[r²SCAN] In3AuLa2 (#25): lanthanum 5d occupation number per atom = 2.1, barycentre of the filled part of the La 5d band referenced to the Fermi energy = -2.11 eV, lanthanum 4f occupation number per atom = 0.1, barycentre of the filled part of the La 4f band referenced to the Fermi energy = -1.48 eV, gold 5d occupation number per atom = 9.6, barycentre of the filled part of the Au 5d band referenced to the Fermi energy = -4.80 eV